rhombohedral Zr-Ni-In compound ZrNi9In2 in #166 by r2SCAN -> magnetic moment per atom 0.21 μB per atom
trigonal ZrTe2 (zirconium telluride) in #165 by r2SCAN+rVV10 -> calculated energy band gap 0.00 eV
tetragonal GeSiO4 in #82 by LDA -> calculated min. direct gap 4.798 eV
tetragonal Mg-Zr-Ni compound MgZr2Ni9 in #123 by r2SCAN -> interband part of Im ε(ω) at a photon energy of 3 eV 19, interband part of Im ε(ω) at a photon energy of 5 eV 7.2
Ce2Tc3Cu in C2/m by r2SCAN -> lightness in the CIE L*a*b* color space 84, CIE a* 1, CIELAB b* (+ yellow, − blue) 0.00, chroma C* 1
pseudo-hollandite RbCr5Se8, at 600 K by r2SCAN -> median group velocity vg of the heat carriers in the most thermally resistive direction 1.3 km/s, median phonon lifetime (heat-carrying modes, minimum-κ direction) 7.3 ps
cubic Y2O3 in #206, complex of Hf on the Y site and N on the O site by HSE06 -> defect magnetic moment μ in the q = +3 state 1 Bohr magnetons, defect magnetic moment μ in the q = +1 state 1 Bohr magnetons, defect magnetic moment μ in the q = 0 state 0 Bohr magnetons, defect magnetic moment μ in the q = -1 state 1 Bohr magnetons
Y4SbTe3 in Pm-3m by r2SCAN+rVV10 -> total DOS at the Fermi energy calculated with SOC 0.48 per eV per atom